DFT results

When cubic InCd3 (space group Pm-3m) is calculated with r²SCAN, the reflectance at 450 nm is 89 %, the reflectance at 550 nm is 90 %, the reflectance at 633 nm is 91 % and the reflectance at 650 nm is 91 %.
When trigonal V2MnBaO8 (space group P-3) is calculated with r2SCAN+U, the saturation magnetization is 0.21 T.
We ran r²SCAN on tetragonal MoNb2Hf (space group P4/mmm) and found that its E_form is -0.02 eV/atom.
When chalcopyrite CuGaSe2 (space group I-42d) (+2.25% biaxial strain in the (110) plane) is calculated with PBEsol, the E_strain is 8.631 meV/atom and the mean in-plane stress σ∥ (positive = tensile) is 2.804 GPa.
When GaAl2N3 (space group Cm) (at 300 K) is calculated with r²SCAN, the phonon thermal conductivity is 130 W/mK, the lattice thermal conductivity κ_pure of isotopically pure material is 130 W/mK, the κ_lat (grain size 100 nm) is 34 W/mK, the phononic thermal diffusivity is 53 mm²/s, the CV is 2.45 MJ/(m³ K) and the heat-capacity-weighted anharmonic phonon linewidth as a percentage of frequency is 0.26.
We ran r²SCAN on monoclinic VCuSrSe3 (space group P21/m) and found that its magnitude of the Cu quadrupole coupling constant is 9.56 MHz, its highest pure quadrupole resonance frequency of copper is 5.50 MHz, its Vzz at the V nucleus is -3.05 ×10²¹ V/m², its electric field gradient asymmetry η at the vanadium nucleus is 0.53, its magnitude of the V quadrupole coupling constant is 3.83 MHz and its highest pure quadrupole resonance frequency of vanadium is 0.797 MHz.
When the TaSi2/Si(111) contact, with interfacial La is calculated with r²SCAN, the interfacial energy σ is 1.32 J m⁻².
We ran r²SCAN on orthorhombic CuNa2O2 (space group Immm) and found that its energy above hull (E_hull) is 25 meV/atom, its energy of cohesion is 3.57 eV/atom and its crystal density is 3.64 g cm⁻³.
When the (11-20) facet of rhombohedral CuSiAsS (space group R3m) (CuSiAsS-terminated, with CuSiAsS beneath, from the bulk band edges) is calculated with r²SCAN, the E_vac − E_CBM is 4.31 eV.
We ran WC on rock-salt SrO (ε_biax = +2.4% in the (110) plane, all other strains zero) and found that its E_strain is 12.44 meV/atom and its mean in-plane stress σ∥ (positive = tensile) is 4.878 GPa.
We ran HSE06 + SOC on conduction electrons in tetragonal SnAgSeF (space group P4/nmm) and found that its S (600 K, doping 1e+18 cm⁻³) is -676 μV K⁻¹, its S (600 K, doping 1e+19 cm⁻³) is -478 μV K⁻¹, its S (600 K, doping 1e+20 cm⁻³) is -284 μV K⁻¹ and its S (600 K, doping 1e+21 cm⁻³) is -111 μV K⁻¹.
When the (100) facet of Cu3Au-type Pt3Sc (terminated by a half-occupied layer of Pt, with ScPt beneath) is calculated with r²SCAN, the work function φ is 4.74 eV.
We ran r²SCAN on orthorhombic AuPd14Ge (space group Amm2) and found that its n(Pd 4d) per atom summed over filled states is 9.3, its occupied Pd 4d band center relative to the Fermi level is -2.50 eV, its n(Au 5d) per atom summed over filled states is 9.7, its occupied Au 5d band center relative to the Fermi level is -4.46 eV, its n(Ge 4s) per atom summed over filled states is 1.5 and its occupied Ge 4s band center relative to the Fermi level is -8.86 eV.
We ran r²SCAN on Ag12TeO7 (space group R-3) and found that its Ag-4d N(EF) per eV per Ag atom is 0.078, its Te-5s N(EF) per eV per Te atom is 0.003, its Te-5p N(EF) per eV per Te atom is 0.028 and its O-2p N(EF) per eV per O atom is 0.19.
When tetragonal PdNi6Cr (space group P4/mmm) is calculated with r²SCAN, the d(log moment)/d(log volume) is 2.27 and the hydrostatic bulk modulus is 184 GPa.
When the (10-10) surface of HfNiGa (space group P-62m) (17.6 Å film) is calculated with r²SCAN, the work function φ is 4.05 eV.
We ran r²SCAN on tetragonal Al4ZnPd5 (space group P4/mmm) and found that its electronic DOS at the Fermi energy is 0.31 per eV per atom.
We ran r2SCAN+rVV10 on Na2Y2ZrSe6 (space group C2/m) and found that its mean net atomic charge of Na from Bader analysis is 0.86 e, its mean net atomic charge of Y from Bader analysis is 1.95 e, its mean net atomic charge of Zr from Bader analysis is 2.10 e and its mean net atomic charge of Se from Bader analysis is -1.29 e.
We ran PBEsol on trigonal InVNbC (space group P-3m1) and found that its N(E) within ~0.4 eV of EF is 0.581 states/eV per atom, its GH is 100.4 GPa, its isotropic Young's modulus in the Voigt–Reuss–Hill (VRH) scheme is 249.0 GPa, its elastic constant C11 is 284.3 GPa, its elastic constant C12 is 68.71 GPa and its elastic constant C13 is 114.6 GPa.
When cubic ZrSc6Se8 (space group Fm-3m) is calculated with r²SCAN, the E_form is -1.83 eV/atom.
We ran r²SCAN on cubic RhPSe (space group P213) (T/K = 300) and found that its phonon thermal conductivity is 34 W/mK, its lattice thermal conductivity κ_pure of isotopically pure material is 36 W/mK, its κ_lat (grain size 100 nm) is 15 W/mK, its phononic thermal diffusivity is 16 mm²/s, its CV is 2.20 MJ/(m³ K) and its heat-capacity-weighted anharmonic phonon linewidth as a percentage of frequency is 0.25.
We ran Boltzmann equation in the hybrid HSE06 on orthorhombic Be2PN3 (space group Imm2) (temperature: 300) and found that its average lattice thermal conductivity at 300 K from the Boltzmann transport equation (HSE06) is 205.95 W/mK, its lattice thermal conductivity along the least conductive direction at 300 K (BTE, HSE06) is 148.68 W/mK, its lattice thermal conductivity anisotropy ratio κ_max/κ_min at 300 K (BTE, HSE06) is 2.12, its average phonon linewidth as a percentage of frequency at 300 K from a BTE calculation at the HSE06 level is 0.16 % and its relative weight of the Wigner coherence term in κ_lat at 300 K (BTE with the HSE06 hybrid functional) is 0.13 %.
When rhombohedral Sr3SiN3 (space group R-3) is calculated with r²SCAN (remark: doubtful: the gap is so narrow that the bands may be inverted), the effective mass of electrons is 1.53 m0.
We ran r2SCAN+rVV10 on RbHoS2 (space group R-3m) (at 600 K) and found that its Λ_median of heat-carrying phonons is 13 nm, its median group velocity vg of the heat carriers is 2.0 km s⁻¹ and its thermal-conductivity-weighted median phonon lifetime is 6.1 ps.